## tricalcium tungstate (space group #14), calcium interstitial
r²SCAN with HSE06 band edges results
remark: further charges may be stable
zero phonon line (hole capture at charge +1): 3.70 eV
relaxation energy (hole capture at charge +1): 0.90 eV
mean phonon energy (hole capture at charge +1): 76 meV
lower bound on the Huang Rhys factor (hole capture at charge +1): 11.9
classical barrier to nonradiative capture (hole capture at charge +1): 2.17 eV
emission peak if radiative (hole capture at charge +1): 2.80 eV